We ran r²SCAN+rVV10 with HSE06 band edges on the P4$_1$2$_1$2 TeO$_2$(100)/Fm$\bar{3}$m Ar(100) heterojunction and found that its valence band step from Ar to TeO$_2$ is 4.40 eV and its conduction band step from Ar to TeO$_2$ is -1.88 eV.
When GaGePb [R$\bar{3}$m] is calculated with DFT (PBEsol), the average volume per atom is 27.7 Å3/atom.
We ran DFT (r2SCAN) on Zn$_2$Cu$_2$Ti$_2$Zr [C2/m] and found that its largest local spin moment inside an integration sphere is 0.68 μ_B.
When 3R-moly disulfide [R3m] is calculated with r²SCAN+rVV10 and r²SCAN, the maximum squared thickness-shear coupling factor is 2.4 %, the max. e31,f (clamped film) is 0.66 C/m² and the highest piezoelectric harvester figure of merit is 3.3 GPa.
We ran DD-r²SCANH with spin-orbit coupling on dicalcium lead tetraoxide (Ca$_2$PbO$_4$) [Pbam] and found that its lowest direct band-to-band transition energy minus band gap in DD-r2SCANH is 0.30 eV.
When the (10$\bar{1}$3) surface of TaLuP$_2$ [P6$_3$/mmc] is calculated with DFT (r2SCAN), the workfunction is 3.57 eV.
When BaPt2GaSn [P4/nmm] is calculated with DFT (r2SCAN), the ω$_p$ is 3.75 eV, the RMS Fermi velocity is 4.32 ×10⁵ m/s, the ρ·λ is 16.3 ×10⁻¹⁶ Ω m², the minimum plasma frequency is 2.62 eV, the largest intraband plasma frequency is 4.21 eV and the ρλ along the most favorable axis is 13.0 ×10⁻¹⁶ Ω m².
When Fm-3m Au(111) on Ia-3 Y2O3(110) is calculated with r²SCAN+rVV10 (remark: this method failed a lab check: work of separation), the interfacial work of separation is 0.905 J/m^2.
When FeI [F$\bar{4}$3m] is calculated with r²SCAN+U+rVV10, the E(trial's own order) − E(lowest order found, collinear or not) is 0.0 meV per magnetic atom, the energy gain of noncollinear order at fixed geometry is 0.0 meV per magnetic atom, the energy lowering from the most stable collinear to a non-collinear spin structure is 0.0 meV per magnetic atom, the noncoplanar stabilization energy relative to the most stable coplanar or collinear spin configuration is 0.0 meV per magnetic atom, the energy of the FM state above the lowest magnetic order (collinear or noncollinear) is 25 meV per magnetic atom and the net magnetization μ₀M with unconstrained spin directions is 0.00 T.
We ran r²SCAN+rVV10 on Co(CH$_4$N$_2$S)$_2$(SCN)$_2$ [P$\bar{1}$] and found that its maximum phonon frequency is 3557 cm^-1, its ω$_{LO}$,max at Γ is 3557 cm^-1, its ⟨ω$_{ph}$⟩ is 945 cm^-1, its Debye temperature from the mean lattice vibrational frequency is 1813 K, its largest phonon band gap is 1245 cm^-1 and its ZPVE is 175.8 meV per atom.
When Ga$_3$PtTa$_2$ [R$\bar{3}$m] is calculated with DFT (r2SCAN), the min. optical phonon freq. at Γ (imag. as negative) is 32.72 cm^-1.
We ran DFT (r2SCAN) on Ni5Rh6Ir [Cmmm] and found that its magnetic moment at the Ir site is 0.36 μ_B.